Computed values

Within r2SCAN+D4, HAsOBr2 (P-1) is found to have a cell volume V of 238.2 Å³ and a number of atoms in the cell of 10. MgZnV2F10 (C2) was studied in optB88-vdW, where its volume of the unit cell equals 352.3 Å³, its number of formula units Z equals 2 and its volume per atom equals 12.58 Å³. Within PBEsol, HfTi3O8 (Amm2) is found to have a cell volume of 262.6 Å³ and a number of formula units Z of 2. Sr2Co2ScN3 (C2/m) was studied in r2SCAN, where its unit-cell volume equals 2555 Å³ and its number of atoms in the cell equals 160. Ti8CN7 (Cmmm) was studied in GFN1-xTB (tight binding), where its cell volume (32 atoms) equals 296.7 Å³. Within PBEsol, Sr2AgCuO4 (C2/m) is found to have a volume of the unit cell of 229.5 Å³ and a number of formula units Z of 2. Cs2Ba25Ti2O28 (I4mm) was studied in r2SCAN+rVV10, where its cell volume equals 2486 Å³ and its number of atoms in the cell equals 114. Cd3HgS2Se2 (Pmm2) was studied in MACE-MPA-0 (machine-learned potential), where its unit cell volume equals 227.5 Å³, its number of formula units Z equals 1 and its volume per atom equals 28.44 Å³. Within r2SCAN, Si15O8N14 (Pc) is found to have a cell volume V (74 atoms) of 875.4 Å³. Within GFN1-xTB (tight binding), In2Ga3Al2As7 (R3m) is found to have a conventional cell volume (hexagonal axes) of 999.0 Å³ and a number of formula units Z of 3. Within r2SCAN+rVV10, Mo2Tc (P42/mmc) is found to have a cell volume of 366.0 Å³ and a number of atoms in the cell of 24. Within LDA, Rb2Ge2Cl3Br3 (P-4m2) is found to have a unit-cell volume of 287.6 Å³ and a number of atoms in the cell of 10. Within r2SCAN+SOC, CsKCd2Sb2 (P-3m1) is found to have a unit-cell volume of 225.6 Å³ and a number of atoms in the cell of 6. Pb2Zn2S3Se (P3m1) was studied in PET-OMat-S (machine-learned potential), where its volume of the conventional unit cell equals 222.9 Å³ and its number of atoms in the cell equals 8. Within r2SCAN, Al23B50 (P-1) is found to have a cell volume V (Z = 1) of 624.2 Å³ and a volume per atom of 8.550 Å³. Within r2SCAN+SOC, Ta5W4 (P-3m1) is found to have a unit-cell volume of 152.5 Å³ and a number of formula units Z of 1.